DFT results

FeRh2Ir2 in Immm / r2SCAN meta-GGA / energy above the convex hull: 55 meV atom⁻¹ / cohesive energy (E_coh): 6.01 eV/atom / Fermi-level density of states: 0.97 per eV per atom / unrenormalized Sommerfeld coefficient γ0: 11.45 mJ/(mol K²) / theoretical density: 15.74 g/cm3 / ΔHf (incl. SOC): -0.063 eV/atom
ZrRu6Si4 in P-6m2 / PBEsol+DMFT / Sommerfeld coefficient γ: 21.96 mJ/(mol K²)
Sr2CoRu3Si4 in P-4m2 / r2SCAN meta-GGA / energy above the convex hull: 34 meV atom⁻¹ / cohesive energy (E_coh): 5.24 eV/atom / Fermi-level density of states: 0.56 per eV per atom / unrenormalized Sommerfeld coefficient γ0: 13.2 mJ/(mol K²) / theoretical density: 6.03 g/cm3
Th2B2C3 in Pnnm / r2SCAN meta-GGA / vibrational entropy at 50 K: 11.9 J/(mol K) / vibrational entropy at 100 K: 38.5 J/(mol K) / vibrational entropy at 200 K: 89.6 J/(mol K) / vibrational entropy at 298 K: 133.7 J/(mol K) / vibrational entropy at 600 K: 231.0 J/(mol K) / vibrational entropy at 1000 K: 313.6 J/(mol K)
CsCl-type nickel beryllide (NiBe) / r2SCAN meta-GGA / CV at 50 K: 3.2 J/(mol K) / CV at 100 K: 13.8 J/(mol K) / CV at 200 K: 30.0 J/(mol K) / CV at 298 K: 38.6 J/(mol K) / CV at 600 K: 46.6 J/(mol K) / CV at 1000 K: 48.6 J/(mol K)
CaLaNi10 in Pmmm / r2SCAN meta-GGA / energy above the convex hull: 1 meV atom⁻¹ / cohesive energy (E_coh): 4.53 eV/atom / Fermi-level density of states: 0.73 per eV per atom / unrenormalized Sommerfeld coefficient γ0: 20.5 mJ/(mol K²) / theoretical density: 7.74 g/cm3
cadmium orthovanadate (Cd3V2O8) in C2/m / r2SCAN+U, harmonic, at constant volume / CV at 298 K (harmonic, r²SCAN+U): 250 J/(mol K)
Ag3PdNi in P2/m / PBEsol+DMFT / Sommerfeld coefficient γ: 11.545 mJ/(mol K²)
CuAu-I ordered In0.5Ga0.5As / hybrid HSE06, quasi-harmonic to first order, at constant pressure, with the electrons' part, if any / specific heat at constant pressure at 300 K calculated with HSE06: 47.2 J/(mol K)
Ni6Cu5Zn in Immm / r2SCAN meta-GGA / energy above the convex hull: 66 meV atom⁻¹ / cohesive energy (E_coh): 4.05 eV/atom / Fermi-level density of states: 0.78 per eV per atom / unrenormalized Sommerfeld coefficient γ0: 22.2 mJ/(mol K²) / theoretical density: 9.25 g/cm3
CaCu5-type lanthanum pentanickel (LaNi5) / r2SCAN, quasi-harmonic to first order, at constant pressure, with the electrons' part, if any / Cp(300 K) from r2SCAN: 146.4 J/(mol K) [expt.: heat capacity 155 J/(mol K) (298.15 K, calorimetry)]
CuPtAsS2 in Cmc21 / r2SCAN meta-GGA / energy above the convex hull: 0.0 meV atom⁻¹ / cohesive energy (E_coh): 4.15 eV/atom / Fermi-level density of states: 0.04 per eV per atom / unrenormalized Sommerfeld coefficient γ0: 0.40 mJ/(mol K²) / theoretical density: 7.55 g/cm3 / ΔHf (incl. SOC): -0.477 eV/atom [expt.: CuPtAsS2 (daomanite, Ama2): density 7.57 g/cm³]
MnRhAs2 in P-3m1 / r2SCAN meta-GGA / energy above the convex hull: 57 meV atom⁻¹ / cohesive energy (E_coh): 4.06 eV/atom / Fermi-level density of states: 0.34 per eV per atom / unrenormalized Sommerfeld coefficient γ0: 3.24 mJ/(mol K²) / theoretical density: 7.49 g/cm3
Mg3Sn in P6_3/mmc / r2SCAN meta-GGA / CV at 50 K: 31.2 J/(mol K) / CV at 100 K: 66.4 J/(mol K) / CV at 200 K: 88.8 J/(mol K) / CV at 298 K: 94.4 J/(mol K) / CV at 600 K: 98.4 J/(mol K) / CV at 1000 K: 99.2 J/(mol K)
NbVPd10 in C2/m / PBEsol+DMFT / Sommerfeld coefficient γ: 50.50 mJ/(mol K²)
La5Pt2Ag in I4/mcm / r2SCAN meta-GGA / energy above the convex hull: 36 meV atom⁻¹ / cohesive energy (E_coh): 4.96 eV/atom / Fermi-level density of states: 0.97 per eV per atom / unrenormalized Sommerfeld coefficient γ0: 18.32 mJ/(mol K²) / theoretical density: 8.45 g/cm3 / ΔHf (incl. SOC): -0.716 eV/atom